Calculated properties

| formula | symmetry | functional | result |
|---|---|---|---|
| Sc14HfZr | Amm2 | r²SCAN | plasma frequency 2.12 eV; square root of the mean-square Fermi velocity 2.24 ×10⁵ m/s; ρ0λ product 26.8 ×10⁻¹⁶ Ω m²; minimum plasma energy ħω_p 1.98 eV; Drude plasma energy (maximum over directions) 2.23 eV; ρλ product along the best axis 24.6 ×10⁻¹⁶ Ω m² |
| Sc₆PN₂S₃ | C2/m | r²SCAN | plasma frequency 2.86 eV; square root of the mean-square Fermi velocity 4.21 ×10⁵ m/s; ρ0λ product 27.2 ×10⁻¹⁶ Ω m²; minimum plasma energy ħω_p 2.57 eV; Drude plasma energy (maximum over directions) 3.26 eV; ρλ product along the best axis 20.3 ×10⁻¹⁶ Ω m² |
| Sr₃Nb₅O₁₅ | P4/mbm | r²SCAN | plasma frequency 2.22 eV; square root of the mean-square Fermi velocity 4.60 ×10⁵ m/s; ρ0λ product 48.1 ×10⁻¹⁶ Ω m²; minimum plasma energy ħω_p 1.28 eV; Drude plasma energy (maximum over directions) 3.39 eV; ρλ product along the best axis 21.7 ×10⁻¹⁶ Ω m² |
| ZnIn2Ga6 | P2/m | r²SCAN | plasma frequency 8.00 eV; square root of the mean-square Fermi velocity 11.5 ×10⁵ m/s; ρ0λ product 9.50 ×10⁻¹⁶ Ω m²; minimum plasma energy ħω_p 7.66 eV; Drude plasma energy (maximum over directions) 8.31 eV; ρλ product along the best axis 9.00 ×10⁻¹⁶ Ω m² |
| ordered LaSe₀.₅S₀.₅ | Pmmn | r²SCAN+rVV10 | plasma frequency 4.86 eV; square root of the mean-square Fermi velocity 6.34 ×10⁵ m/s; ρ0λ product 14.1 ×10⁻¹⁶ Ω m²; minimum plasma energy ħω_p 4.28 eV; Drude plasma energy (maximum over directions) 5.36 eV; ρλ product along the best axis 12.1 ×10⁻¹⁶ Ω m² |
| RhVO4 | Cmmm | r²SCAN | plasma frequency 2.77 eV; square root of the mean-square Fermi velocity 2.79 ×10⁵ m/s; ρ0λ product 18.8 ×10⁻¹⁶ Ω m²; minimum plasma energy ħω_p 2.43 eV; Drude plasma energy (maximum over directions) 3.01 eV; ρλ product along the best axis 16.1 ×10⁻¹⁶ Ω m² |
| V₂CrPd₈ | C2/m | r²SCAN | plasma frequency 2.64 eV; square root of the mean-square Fermi velocity 2.50 ×10⁵ m/s; ρ0λ product 20.2 ×10⁻¹⁶ Ω m²; minimum plasma energy ħω_p 2.29 eV; Drude plasma energy (maximum over directions) 2.81 eV; ρλ product along the best axis 18.0 ×10⁻¹⁶ Ω m² |
| Ba₆Ga₅N | R-3c | r²SCAN | plasma frequency 0.98 eV; square root of the mean-square Fermi velocity 1.55 ×10⁵ m/s; ρ0λ product 88.2 ×10⁻¹⁶ Ω m²; minimum plasma energy ħω_p 0.83 eV; Drude plasma energy (maximum over directions) 1.22 eV; ρλ product along the best axis 60.3 ×10⁻¹⁶ Ω m² |
| ScAg₂In | P6₃/mmc | r²SCAN | plasma frequency 4.08 eV; square root of the mean-square Fermi velocity 4.51 ×10⁵ m/s; ρ0λ product 14.9 ×10⁻¹⁶ Ω m²; minimum plasma energy ħω_p 3.39 eV; Drude plasma energy (maximum over directions) 4.38 eV; ρλ product along the best axis 13.6 ×10⁻¹⁶ Ω m² |
| Fe₄Al₁₃ | C2/m | r²SCAN | plasma frequency 1.50 eV; square root of the mean-square Fermi velocity 2.10 ×10⁵ m/s; ρ0λ product 51.4 ×10⁻¹⁶ Ω m²; minimum plasma energy ħω_p 1.17 eV; Drude plasma energy (maximum over directions) 1.94 eV; ρλ product along the best axis 31.5 ×10⁻¹⁶ Ω m² |
| Ni15CuZn4 | P4/mmm | r²SCAN | plasma frequency 4.83 eV; square root of the mean-square Fermi velocity 3.78 ×10⁵ m/s; ρ0λ product 9.64 ×10⁻¹⁶ Ω m²; minimum plasma energy ħω_p 4.54 eV; Drude plasma energy (maximum over directions) 4.96 eV; ρλ product along the best axis 9.13 ×10⁻¹⁶ Ω m² |
| La₂RhPt₃As₄ | P-4m2 | r²SCAN | plasma frequency 3.44 eV; square root of the mean-square Fermi velocity 4.93 ×10⁵ m/s; ρ0λ product 22.1 ×10⁻¹⁶ Ω m²; minimum plasma energy ħω_p 2.64 eV; Drude plasma energy (maximum over directions) 3.78 eV; ρλ product along the best axis 17.5 ×10⁻¹⁶ Ω m² |
| Ti2TeS2 | P21/m | r²SCAN | plasma frequency 0.40 eV; square root of the mean-square Fermi velocity 1.53 ×10⁵ m/s; ρ0λ product 551 ×10⁻¹⁶ Ω m²; minimum plasma energy ħω_p 0.35 eV; Drude plasma energy (maximum over directions) 0.47 eV; ρλ product along the best axis 394 ×10⁻¹⁶ Ω m² |
| Co₄Ir₅ | I4/mmm | r²SCAN | plasma frequency 2.98 eV; square root of the mean-square Fermi velocity 2.02 ×10⁵ m/s; ρ0λ product 12.4 ×10⁻¹⁶ Ω m²; minimum plasma energy ħω_p 2.65 eV; Drude plasma energy (maximum over directions) 3.55 eV; ρλ product along the best axis 9.11 ×10⁻¹⁶ Ω m² |
| Rh₅GeB₂ | Immm | r²SCAN | plasma frequency 3.42 eV; square root of the mean-square Fermi velocity 3.35 ×10⁵ m/s; ρ0λ product 15.0 ×10⁻¹⁶ Ω m²; minimum plasma energy ħω_p 2.71 eV; Drude plasma energy (maximum over directions) 4.13 eV; ρλ product along the best axis 11.2 ×10⁻¹⁶ Ω m² |
| IrGa₃ | Imm2 | r²SCAN | plasma frequency 2.24 eV; square root of the mean-square Fermi velocity 5.39 ×10⁵ m/s; ρ0λ product 60.4 ×10⁻¹⁶ Ω m²; minimum plasma energy ħω_p 1.60 eV; Drude plasma energy (maximum over directions) 2.90 eV; ρλ product along the best axis 46.0 ×10⁻¹⁶ Ω m² |
| Ca₂Pd₃Sn₂ | C2/m | r²SCAN | plasma frequency 3.73 eV; square root of the mean-square Fermi velocity 5.71 ×10⁵ m/s; ρ0λ product 22.0 ×10⁻¹⁶ Ω m²; minimum plasma energy ħω_p 2.82 eV; Drude plasma energy (maximum over directions) 4.96 eV; ρλ product along the best axis 13.0 ×10⁻¹⁶ Ω m² |
| Ba₈PdAu₂ | C2/m | r²SCAN | plasma frequency 1.58 eV; square root of the mean-square Fermi velocity 2.18 ×10⁵ m/s; ρ0λ product 47.4 ×10⁻¹⁶ Ω m²; Drude plasma energy (maximum over directions) 1.76 eV; ρλ product along the best axis 39.0 ×10⁻¹⁶ Ω m² |
| Hf₂Be₁₇ | P6₃/mmc | r²SCAN | plasma frequency 4.28 eV; square root of the mean-square Fermi velocity 7.03 ×10⁵ m/s; ρ0λ product 19.6 ×10⁻¹⁶ Ω m²; minimum plasma energy ħω_p 4.01 eV; Drude plasma energy (maximum over directions) 4.78 eV; ρλ product along the best axis 15.5 ×10⁻¹⁶ Ω m² |
| Hf₃Zr₃CuSb₂ | P-62m | r²SCAN | plasma frequency 2.96 eV; square root of the mean-square Fermi velocity 3.36 ×10⁵ m/s; ρ0λ product 19.3 ×10⁻¹⁶ Ω m²; minimum plasma energy ħω_p 1.48 eV; Drude plasma energy (maximum over directions) 4.68 eV; ρλ product along the best axis 7.88 ×10⁻¹⁶ Ω m² |
| Ga3Sn | I4/mmm | r²SCAN | plasma frequency 11.04 eV; square root of the mean-square Fermi velocity 15.5 ×10⁵ m/s; ρ0λ product 6.56 ×10⁻¹⁶ Ω m²; minimum plasma energy ħω_p 11.02 eV; Drude plasma energy (maximum over directions) 11.09 eV; ρλ product along the best axis 6.50 ×10⁻¹⁶ Ω m² |
| Sc₄COS₂ | P2/m | r²SCAN | plasma frequency 3.74 eV; square root of the mean-square Fermi velocity 4.73 ×10⁵ m/s; ρ0λ product 17.5 ×10⁻¹⁶ Ω m²; minimum plasma energy ħω_p 3.30 eV; Drude plasma energy (maximum over directions) 4.07 eV; ρλ product along the best axis 15.2 ×10⁻¹⁶ Ω m² |
| Ca₂Au₃Ga₂ | Cmcm | r²SCAN | plasma frequency 3.88 eV; square root of the mean-square Fermi velocity 5.87 ×10⁵ m/s; ρ0λ product 21.4 ×10⁻¹⁶ Ω m²; minimum plasma energy ħω_p 3.43 eV; Drude plasma energy (maximum over directions) 4.42 eV; ρλ product along the best axis 16.8 ×10⁻¹⁶ Ω m² |
| Y2AsTe | P63/mmc | r²SCAN+rVV10 | plasma frequency 3.46 eV; square root of the mean-square Fermi velocity 5.31 ×10⁵ m/s; ρ0λ product 22.2 ×10⁻¹⁶ Ω m²; minimum plasma energy ħω_p 1.22 eV; Drude plasma energy (maximum over directions) 4.15 eV; ρλ product along the best axis 15.6 ×10⁻¹⁶ Ω m² |